First-principles data

According to r²SCAN+rVV10, P6/mmm HfB$_2$(11$\bar{2}$0) grown on I4/mmm HfH$_2$(101) has a work of separation W$_{sep}$ of 4.33 J/m², a minimum atom–atom distance between film and substrate of 1.99 Å and a contact potential of 0.79 eV.
At the HSE level, a Sr$_5$In$_2$P$_6$(110) slab (Pbam) (terminated by a half layer of Sr over In, from the bulk band edges) shows a surface IP of 3.25 eV.
According to r²SCAN, Sr$_2$Pt$_4$Zn$_3$In (P$\bar{4}$m2) has a reflectivity at 450 nm of 53 %, a reflectivity at 550 nm of 63 %, a reflectivity at 633 nm of 65 % and a reflectivity at 650 nm of 65 %.
At the r²SCAN level, Ni$_6$Zn$_5$In (Immm) shows an abs. cross section per particle volume (small sphere in water, 400–700 nm) of 25 μm²/μm³ and an abs. cross section per particle volume (small sphere in water, 700–1350 nm) of 5.4 μm²/μm³.
At the r²SCAN + spin-orbit coupling level, holes in NaOH·H$_2$O (Pbca) (remark: The holes are so heavy that they may hop rather than move in bands, which the calculation assumes) shows a maximum power factor per unit relaxation time (PF/τ) at 300 K of 11 ×10¹⁰ W/(m K² s), a maximum power factor per unit relaxation time (PF/τ) at 600 K of 15 ×10¹⁰ W/(m K² s) and a maximum power factor per unit relaxation time (PF/τ) at 900 K of 14 ×10¹⁰ W/(m K² s).
According to r²SCAN, LaYAl$_2$ (Fm$\bar{3}$m) has a N(E$_F$) of 0.35 per eV per atom.
At the r²SCAN level, Sc$_3$Al$_2$Ge$_4$ (C2/m) shows a CIE 1976 lightness of 78, an a* coordinate in CIELAB color space of -2, a CIELAB b* (+ yellow, − blue) of 3 and a CIELAB chroma of 4.
At the GGA-PBEsol level, Cd$_5$HgSe$_4$Te$_2$ (P3m1) shows an average volume per atom of 30.3 Å^3/atom.
According to HSE, Na$_2$Hf(BO$_3$)$_2$ (R$\bar{3}$) has a computed band gap of 6.64 eV.
According to r²SCAN, HfZr2Pd9 (P4/mmm) has a magnitude of C$_Q$(Zr) of 1.12 MHz and a highest NQR transition frequency for Zr of 0.335 MHz.
At the GLLB-SC level, Pb$_2$Mg$_2$SSe$_3$ (P3m1) shows an electron band mass of 0.52 m0.
According to r²SCAN, YNi$_4$Al (F$\bar{4}$3m) has an unscreened Drude plasma energy of 3.36 eV, a lowest plasmon energy of 14.77 eV, a −Re(ε)/Im(ε) at a wavelength of 633 nm of 0.54, a solar absorptance α$_s$ (opaque) of 38 %, a visible light transmittance of a 10 nm film of 33 % and a mean ε2 over 800–2500 nm (interband only, no Drude term) of 54.
According to r²SCAN+rVV10, La3AsTe2 (C2/m) has a bare plasma frequency ω$_{pl}$ of 3.41 eV, a root-mean-square Fermi velocity of 5.50 ×10⁵ m/s, a ρ·λ of 24.2 ×10⁻¹⁶ Ω m², a minimum plasma energy ħω_p of 3.06 eV, a maximum plasma frequency of 3.58 eV and a resistivity scaling figure of merit ρλ for the best axis of 21.9 ×10⁻¹⁶ Ω m².
According to HSE06 with spin-orbit coupling, Cu2HgTeI2 (Cmc21) has a computed band gap of 1.74 eV.
According to r²SCAN, SrAg2S2 (I41/amd) has a Pugh's ratio B/G of 2.47, a P-wave velocity V$_P$ of 3.62 km s⁻¹, a shear sound velocity of 1.85 km s⁻¹, a Debye-averaged speed of sound of 2.08 km s⁻¹, a θ$_D$ of 215 K and a minimum lattice thermal conductivity κ$_{min}$ of 0.49 W/m·K.
According to r²SCAN, MgInGa$_6$ (P4/mmm) has an E$_f$ of 0.06 eV atom⁻¹.
According to GGA-PBEsol, CsCl-type CoSi (Pm$\bar{3}$m) (-2.25% biaxial strain parallel to (001), zero out-of-plane strain) has an electronic density of states near the Fermi level (within about 0.2 eV) of 0.831 states/eV per atom, an average Fermi velocity of 2.756 10⁵ m/s, a spin polarization near the Fermi level of -46.20 %, a maximum spin magnetic moment on a single atom of 0.411 μ_B, a ΔE vs. the undeformed cell of 13.95 meV/atom and a ⟨σ$_∥$⟩ (tension positive) of -10.64 GPa.
According to r²SCAN, Pt$_4$B$_3$ (C2/c) (remark: metallic, and in good metals electrons carry most of the heat) has an electronic thermal conductivity LσT at 300 K (Wiedemann–Franz) of 24 W/m·K, a Pugh's ratio B/G of 7.13, a P-wave velocity V$_P$ of 4.25 km s⁻¹, a shear sound velocity of 1.46 km s⁻¹, a Debye-averaged speed of sound of 1.66 km s⁻¹, a θ$_D$ of 213 K and a minimum lattice thermal conductivity κ$_{min}$ of 0.74 W/m·K.
According to r²SCAN with HSE06 band edges, a Cl atom occupying a Se lattice site in BiIrSe (P2$_1$3) (in the growth regime where the defect forms most readily) (remark: further charges may be stable) has an E$_{form}$ at the VBM (q = +1) of 0.68 eV and an E$_{form}$ at the VBM (q = 0) of 1.84 eV.
At the r²SCAN level, Li6Au5Zn (C2/m) shows a ρλ product along the least favorable axis of 13.8 ×10⁻¹⁶ Ω m².
According to r²SCAN+rVV10, Tl$_5$NbS$_4$Cl$_2$ (Amm2) has an average atomic basin volume of thallium from Bader analysis of 31.7 Å^3, an average atomic basin volume of niobium from Bader analysis of 14.3 Å^3, an average atomic basin volume of sulfur from Bader analysis of 30.9 Å^3 and an average atomic basin volume of chlorine from Bader analysis of 32.3 Å^3.
According to r²SCAN+rVV10, La$_6$Ge$_2$Se$_3$S (C2/m) has a Ge 4p-band center vs. E$_F$ (occupied states) of -1.35 eV, a number of electrons in occupied 4p states per Se atom of 4.5, a Se 4p-band center vs. E$_F$ (occupied states) of -4.02 eV, a number of electrons in occupied 3p states per S atom of 4.6 and a S 3p-band center vs. E$_F$ (occupied states) of -4.41 eV.
According to r²SCAN, Pd$_5$SiBi (P4/mmm) has a mean ε2 over 800–2500 nm (interband only, no Drude term) of 44.
According to r²SCAN+rVV10, Sr$_2$Pd$_4$AuBi$_3$ (P$\bar{4}$m2) has a Fermi-level density of states g(E$_F$) in the presence of SOC of 0.44 per eV per atom.